Simulation summary

tetragonal MgRuBi (I4/mmm) was studied in DFT (r2SCAN), where its stiffness matrix element C11 equals 164 GPa, its stiffness matrix element C12 equals 33.7 GPa, its stiffness matrix element C13 equals 44.4 GPa, its stiffness matrix element C33 equals 125 GPa, its stiffness matrix element C44 equals 26.0 GPa and its stiffness matrix element C66 equals 63.4 GPa. Within DFT (r2SCAN), triclinic LiSrAl3N4 (P-1) is found to have a stiffness matrix element C44 of 97.5 GPa, a stiffness matrix element C55 of 101 GPa, a stiffness matrix element C66 of 110 GPa, a stiffness matrix element C14 of -1.2 GPa, a stiffness matrix element C15 of 13.1 GPa and a stiffness matrix element C16 of 0.4 GPa.